Simulation summary

1. Ba2Eu2Sb2O (space group I4/mmm): r2SCAN+rVV10 magnetic moment per formula unit 13.98 μB
2. SiF4 (space group I-42m): rev-vdW-DF2 magnetic moment per formula unit 0.00 μB
3. rock-salt YTe (space group Fm-3m): r2SCAN magnetic moment per formula unit 0.00 μB
4. Fe5Co6Ga (space group Immm): r2SCAN magnetic moment per formula unit 24.88 μB
5. USbS (space group P4/nmm): PBE magnetic moment per formula unit 2.69 μB
6. RbNdO2 (space group R-3m): r2SCAN (remark: 4f moments left out) magnetic moment per formula unit 0.00 μB
7. Sr3CuRhO6 (space group C2/c): r2SCAN magnetic moment per formula unit 0.00 μB
8. GdPd3Te6 (space group R-3): r2SCAN+rVV10 magnetic moment per formula unit 0.00 μB
9. SrNb2WSe6 (space group P-62m): r2SCAN+rVV10 magnetic moment per formula unit 0.00 μB
10. VMoO2 (space group Pc): r2SCAN+U+rVV10 magnetic moment per formula unit 0.00 μB
11. walstromite (BaCa2Si3O9): r2SCAN magnetic moment per formula unit 0.00 μB
12. double perovskite Sr2EuSbO6: r2SCAN magnetic moment per formula unit 6.0 μB
13. Cs2MgTe2 (space group Ibam): r2SCAN magnetic moment per formula unit 0.00 μB
14. K8Ba8Nb7AsS32 (space group Pm): HSEsol magnetic moment per formula unit 0.00 μB
15. Mg4Sc4CoNi (space group Cmmm): SOGGA11 magnetic moment per formula unit 0.28 μB
16. Cu2NiO3 (space group Pmmn): PBEsol+SOC (remark: not the ground state) magnetic moment per formula unit 1.75 μB